r²SCAN run on LaTaO4 (P2/c, #13) finished: degree of cancellation of the positive thermal expansivity contribution by negative-γ phonon modes at T = 300 K (r2SCAN meta-GGA) = 0.00 %, fully quasi-harmonic mean linear thermal expansivity at T = 300 K computed with r2SCAN = 7.7 10⁻⁶/K, largest principal value of the r²SCAN thermal expansion tensor at 300 K = 12.3 10⁻⁶/K, minimum principal CTE α_min at 300 K (r2SCAN) = -0.4 10⁻⁶/K, lowest axial thermal expansion coefficient α_min at 300 K from r²SCAN = -0.4 10⁻⁶/K [measured: LaTaO4 (layered perovskite): linear thermal expansion coefficient = 5.33 10⁻⁶/K (dilatometry)]